Simulation summary

When SrGeTeO6 (P312) is calculated with r²SCAN, the heat capacity at 50 K and constant volume is 25.2 J/(mol K), the heat capacity at 100 K and constant volume is 63.9 J/(mol K), the heat capacity at 200 K and constant volume is 124.2 J/(mol K), the heat capacity at 298 K and constant volume is 162.9 J/(mol K), the heat capacity at 600 K and constant volume is 204.3 J/(mol K) and the heat capacity at 1000 K and constant volume is 216.9 J/(mol K).

When Bi4U3 (I-43d) is measured, the density is 12.57 g/cm³ (body-centred cubic) and the formation enthalpy is -267 kJ/mol (298 K). We ran r²SCAN+rVV10 on Bi4U3 (I-43d) and found that its atomisation energy per atom is 4.33 eV atom⁻¹, its total DOS at the Fermi energy is 0.78 per eV per atom, its bare electronic specific heat coefficient γ is 12.81 mJ/(mol K²), its density is 12.13 g/cm³ and its ΔE_f with SOC is -0.310 eV atom⁻¹.

We ran r²SCAN on Nb4Co4Si7 (I4/mmm) and found that its vib. entropy (50 K) is 10 J/(mol K), its vib. entropy (100 K) is 68 J/(mol K), its vib. entropy (200 K) is 213 J/(mol K), its vib. entropy (298 K) is 333 J/(mol K), its vib. entropy (600 K) is 574 J/(mol K) and its vib. entropy (1000 K) is 760 J/(mol K).

We ran r²SCAN on In4Ag3Sr2Ge (P-4m2) and found that its formation energy relative to the convex hull is 53 meV/atom, its atomisation energy per atom is 2.91 eV atom⁻¹, its total DOS at the Fermi energy is 0.40 per eV per atom, its bare electronic specific heat coefficient γ is 9.5 mJ/(mol K²) and its density is 6.76 g/cm³.

When the (0001) surface of CoIr (R-3m) (8.3 Å thick layer) is calculated with PBEsol+DMFT, the electronic specific heat coefficient C_el/T is 18.922 mJ/(mol K²).

We ran r²SCAN on Sr2PdCu6Si (R-3m) and found that its formation energy relative to the convex hull is 94 meV/atom, its atomisation energy per atom is 3.75 eV atom⁻¹, its total DOS at the Fermi energy is 0.36 per eV per atom, its bare electronic specific heat coefficient γ is 8.4 mJ/(mol K²) and its density is 6.18 g/cm³.

When AgBiO5As (C2/c) is calculated with r²SCAN, the formation energy relative to the convex hull is 90 meV/atom, the atomisation energy per atom is 3.80 eV atom⁻¹, the total DOS at the Fermi energy is 0.16 per eV per atom, the bare electronic specific heat coefficient γ is 3.04 mJ/(mol K²), the density is 6.55 g/cm³ and the ΔE_f with SOC is -0.956 eV atom⁻¹.

We ran PBEsol+DMFT on IrFe4Ti (F-43m) (ε = +2.4% along [001], all other strain components zero) and found that its electronic specific heat coefficient C_el/T is 125.34 mJ/(mol K²).

We ran r²SCAN, harmonic on Pd6LaLiB (F-43m) (element: Li) and found that its ratio of upper to lower edge energy of the lowest-energy phonon gap with the r2SCAN meta-GGA (taken as 1 if gapless) is 1.05, its vibrational zero-point energy at the r²SCAN level is 33.0 meV/atom, its harmonic vibrational entropy at 298 K from r2SCAN is 313.2 J/(mol K), its Li phonon band center from r2SCAN is 249 1/cm, its ⟨F⟩_Li (r²SCAN) is 25 N/m and its RMS displacement of Li along one axis at 0 K (r2SCAN) is 0.1001 Å.

When Ca2Pd3Sb2 (C2/m) is calculated with r²SCAN, the formation energy relative to the convex hull is 91 meV/atom, the atomisation energy per atom is 3.90 eV atom⁻¹, the total DOS at the Fermi energy is 0.41 per eV per atom, the bare electronic specific heat coefficient γ is 6.79 mJ/(mol K²), the density is 7.01 g/cm³ and the ΔE_f with SOC is -0.816 eV atom⁻¹.

We ran r²SCAN on CrMnPtGa (F-43m) and found that its formation energy relative to the convex hull is 45 meV/atom, its atomisation energy per atom is 4.26 eV atom⁻¹, its total DOS at the Fermi energy is 0.74 per eV per atom, its bare electronic specific heat coefficient γ is 6.96 mJ/(mol K²), its density is 10.71 g/cm³ and its ΔE_f with SOC is -0.441 eV atom⁻¹.

We ran PBEsol+DMFT on VCoS3 (P21/m) and found that its electronic specific heat coefficient C_el/T is 8.080 mJ/(mol K²).

When CuMn3Cr2P6O24 (P1) is calculated with r²SCAN+U, the formation energy relative to the convex hull is 99 meV/atom, the total DOS at the Fermi energy is 0.07 per eV per atom, the bare electronic specific heat coefficient γ is 6.1 mJ/(mol K²) and the density is 3.59 g/cm³.

When NiLiNa2H6 (Fm-3m) (at a pressure of 9 GPa) is calculated with PBEsol+DMFT, the electronic specific heat coefficient C_el/T is 6.01 mJ/(mol K²).

When the (001) surface of Ni2PdP (Cmcm) (9.7 Å thick layer) is calculated with PBEsol+DMFT, the electronic specific heat coefficient C_el/T is 7.708 mJ/(mol K²).

When YbCsS2 (R-3m) is calculated with r²SCAN+rVV10, the heat capacity at 50 K and constant volume is 38.0 J/(mol K), the heat capacity at 100 K and constant volume is 68.0 J/(mol K), the heat capacity at 200 K and constant volume is 89.2 J/(mol K), the heat capacity at 298 K and constant volume is 94.8 J/(mol K), the heat capacity at 600 K and constant volume is 98.4 J/(mol K) and the heat capacity at 1000 K and constant volume is 99.2 J/(mol K).

When CoMn7 (Fm-3m) (on the lattice of CoNi7) is calculated with PBEsol+DMFT, the electronic specific heat coefficient C_el/T is 54.904 mJ/(mol K²).

When InAlN2 (Pmc21) is calculated with PET-OMAD-S (machine-learned potential), the lowest zone-centre optic mode frequency (negative when imaginary) is 87.67 1/cm, the average linear CTE at 300 K is 3.577 ppm/K, the Grüneisen γ(300 K) is 0.752, the heat capacity at constant pressure (300 K) is 70.72 J/(mol K) and the third-law entropy at 298.15 K is 66.72 J/(mol K).

When TiInCuS4 (Imma) is calculated with r²SCAN, the formation energy relative to the convex hull is 25 meV/atom, the atomisation energy per atom is 4.24 eV atom⁻¹, the total DOS at the Fermi energy is 0.013 per eV per atom, the bare electronic specific heat coefficient γ is 0.21 mJ/(mol K²) and the density is 4.33 g/cm³.

We ran r²SCAN+rVV10 on SnCrTe4 (Imma) and found that its formation energy relative to the convex hull is 46 meV/atom, its atomisation energy per atom is 3.11 eV atom⁻¹, its total DOS at the Fermi energy is 0.42 per eV per atom, its bare electronic specific heat coefficient γ is 6.00 mJ/(mol K²), its density is 6.25 g/cm³ and its ΔE_f with SOC is -0.250 eV atom⁻¹.

We ran PBEsol+DMFT on 1T-VSe2 (P-3m1) (at 1.5 GPa) and found that its electronic specific heat coefficient C_el/T is 11.259 mJ/(mol K²).

We ran r²SCAN on BiAu4Y (P6/mmm) and found that its formation energy relative to the convex hull is 72 meV/atom, its atomisation energy per atom is 3.79 eV atom⁻¹, its total DOS at the Fermi energy is 0.39 per eV per atom, its bare electronic specific heat coefficient γ is 5.52 mJ/(mol K²), its density is 13.98 g/cm³ and its ΔE_f with SOC is -0.428 eV atom⁻¹.

When La8IrGa2 (C2/m) is calculated with r²SCAN, the formation energy relative to the convex hull is 38 meV/atom, the atomisation energy per atom is 4.45 eV atom⁻¹, the total DOS at the Fermi energy is 0.83 per eV per atom, the bare electronic specific heat coefficient γ is 21.6 mJ/(mol K²), the density is 7.18 g/cm³ and the ΔE_f with SOC is -0.426 eV atom⁻¹.

We ran PBEsol+DMFT on Co4NbTa (F-43m) (1/1 SL) and found that its electronic specific heat coefficient C_el/T is 32.556 mJ/(mol K²).